Within HSE06, Te substituting for P in cubic GaP (remark: shallow levels aren't counted) is found to have a lowest-energy charge state throughout the bandgap of 1 e.
The Be-S pair (Be_B–S_N) in BN [F-43m, no. 216] was studied in HSE06 (remark: shallow levels aren't counted), where its lowest-energy charge state throughout the bandgap equals 0 e.
Within HSE06, Al on Zn's site in ZnTe [F-43m] (remark: shallow levels aren't counted) is found to have a lowest-energy charge state throughout the bandgap of 1 e.